Computed values

Crystal & Symmetry & Method & Result \\
\hline
W2Br3Cl3 & Amm2, no. 38 & r2SCAN+U+rVV10 & conventional cell volume (16 atoms) 441.9 Å³; volume per atom 27.62 Å³ \\
CdSiN2 & R3m, no. 160 & vdW-DF-C09 & conventional cell volume (hexagonal axes) 147.8 Å³; number of formula units Z 3 \\